Calculated properties

monoclinic Pb31Se32S (C2/m, #12) | HSEsol | magnetic moment 0.00 μB/formula unit
monoclinic K3Mg2B11P14 (P21, #4) | r²SCAN+rVV10 | magnetic moment 0.00 μB/formula unit
tetragonal FeSbO4 (P-421m, #113) | r²SCAN | magnetic moment 0.00 μB/formula unit
ScInSb2 (Pm) | r²SCAN+rVV10 | magnetic moment 0.00 μB/formula unit